First-principles data

compound; symmetry; case; functional; median free path (heat carriers) [nm]; median speed (heat carriers) [km/s]; median lifetime (heat carriers) [ps]
BaO₈P₂Sn; P-3; at 600 K; r²SCAN; 4.5; 2.5; 1.9
CrSe₄Te; P2/m; at 600 K; r²SCAN+rVV10; 23; 2.2; 9.9
AgF₆IrMg; P-31c; at 300 K; r²SCAN; 8.5; 1.7; 5.4
Li2Sn(OH)6; P21/c; at 300 K; r²SCAN; 34; 2.7; 11
MgAl2Te4; I-42m; at 600 K; r²SCAN+rVV10; 23; 1.8; 12
HfVO4; C2/m; at 600 K; r²SCAN+U; 21; 2.8; 5.8
RuTeSe; P213; at 300 K; r²SCAN; 67; 2.9; 22
Ho₂Se₃; Fddd; at 600 K; r²SCAN+rVV10; 29; 1.8; 13